Calculations on CaMgZn10 (Pmmm) with r2SCAN yield an interband ε2 at 0.5 eV of 124, an interband ε2 at 0.75 eV of 56, an interband ε2 at 1 eV of 37, an interband ε2 at 1.25 eV of 29, an interband ε2 at 1.5 eV of 28 and an interband ε2 at 2 eV of 23.
Calculations on the (201) surface of stibnite Sb2S3 (Pnma) (ending in half a plane of S over S (out of SbS), Sb (out of SbS), Sb and S, from the bulk band edges) with HSE06 yield a surface electron affinity of 4.27 eV.
Calculations on a lithium dopant on a zinc site (Li_Zn) in AgCuSnTe4Zn (I-4) (optimal growth conditions for forming the defect) with r2SCAN+rVV10 with HSE06 band edges yield a midgap formation energy of 0.15 eV.
With HSE06, we obtain for a magnesium dopant on a copper site (Mg_Cu) in Cu2HgSSiTe3 (Cm) an E(1+/0) - E_VBM of 0.78 eV and an E_CBM - E(1+/0) of 0.01 eV.
With r2SCAN, we obtain for VRhPdCu (P4mm) an average spin moment ms per V site including the moments it induces of 0.97 μB.
Calculations on the (105) CuNi2Pd2 surface (I4/mmm) with r2SCAN yield a surface energy σ of 1.65 J/m^2.
Calculations on ScZrZnAl (P4mm) with r2SCAN yield an unscreened plasma frequency of 2.19 eV, a root-mean-square Fermi velocity of 3.43 ×10⁵ m/s, a resistivity–mean free path product (ρλ) of 38.7 ×10⁻¹⁶ Ω m², a lowest Drude plasma frequency of 1.75 eV, a largest principal plasma frequency of 2.38 eV and a figure of merit ρλ along the optimal transport axis of 33.6 ×10⁻¹⁶ Ω m².
With r2SCAN, we obtain for AgCrSe3Sn (Cmcm) an elastic tensor component C44 of 16.6 GPa, an elastic tensor component C55 of 24.5 GPa and an elastic tensor component C66 of 21.3 GPa.
Calculations on Cs2MnAuS4 (Amm2) with r2SCAN+rVV10 yield an energy above the convex hull of 85 meV/atom, a cohesive energy per atom of 3.53 eV/atom, a ρ of 3.66 g/cm^3 and an energy of formation including the spin-orbit interaction of -0.891 eV/atom.
With r2SCAN, we obtain for C14H24N2NiO15P4 (C2/c) (+2% biaxial strain in the (001) plane, other dimensions held) a maximum local spin moment of 1.688 μB.
Calculations on hexagonal MnNiGa (P63/mmc) with PBEsol+DMFT at 600 K with a fixed double counting, paramagnetic yield a band gap of the paramagnetic state from DMFT of 0.0 eV, a highest DMFT-calculated instantaneous local moment along the quantization axis of 3.58 μB and a long-time local moment from DMFT of 3.39 μB.
Calculations on CaGeO5V (C2/c) with r2SCAN+U yield a mh at 3° to the (100) plane normal of 3.2 mₑ, a hole eff. mass (b direction) of 12 mₑ and a hole mass 3° off the c-axis of 15 mₑ.